Ir$_{4}$Fe (I4/m)
functional: PBEsol+DMFT at 600 K with a fixed double counting
magnetic ions' share of the states at the poorer edge of the gap by DMFT, taken as 0 if there is no gap or a wide band sets it: 0.00 %

NiFe$_{4}$Ac$_{4}$Ge$_{7}$ (Cm), double counting: fixed, bands: r2scan, kelvin: 600
functional: r2SCAN+DMFT at 600 K with a fixed double counting
magnetic ions' share of the states at the poorer edge of the gap by DMFT, taken as 0 if there is no gap or a wide band sets it: 0.00 %